Simulation summary

Crystal & Space group & Theory & Unit cell volume [Å³] & Number of atoms in the cell \\
\hline
LaAlInN3 & P3m1 & DFT-r2SCAN & 77.55 & 6 \\